Formula & Symmetry & Theory & Remark & Result \\
\hline
La6RhCl11 & No. 12 & r²SCAN+rVV10 & - & energy above hull 0.0 meV/atom; cohesive energy 5.02 eV/atom; density 4.41 g/cm³ \\
Rb3TiSe3 & C2/m & r²SCAN+rVV10 & - & energy above hull 9 meV/atom; cohesive energy 3.63 eV/atom; density 3.75 g/cm³ \\
Ba$_{2}$La$_{2}$Se$_{5}$ & Cmce & r²SCAN+rVV10 & - & energy above hull 6 meV/atom; cohesive energy 5.32 eV/atom; density 5.79 g/cm³ \\
Ho(NO$_{3}$)$_{3}$ & P2$_{1}$/c & r²SCAN+rVV10 & 4f levels left out & energy above hull 0.0 meV/atom; density 3.74 g/cm³ \\
Nb$_{2}$Co$_{2}$AlSb & I-42d & r2SCAN & - & energy above hull 40 meV/atom; cohesive energy 5.13 eV/atom; density 7.59 g/cm³; formation energy with spin-orbit coupling -0.386 eV/atom \\
C$_{13}$H$_{12}$O$_{2}$S$_{2}$ & P-1 & r²SCAN+rVV10 & - & energy above hull 237 meV/atom; cohesive energy 4.90 eV/atom; density 1.50 g/cm³ \\
C11H12N4 & P-1 & r²SCAN+rVV10 & - & energy above hull 234 meV/atom; cohesive energy 4.87 eV/atom; density 1.35 g/cm³ \\
CH3O3 & P21/c & r²SCAN+rVV10 & - & energy above hull 44 meV/atom; cohesive energy 4.41 eV/atom; density 1.82 g/cm³ \\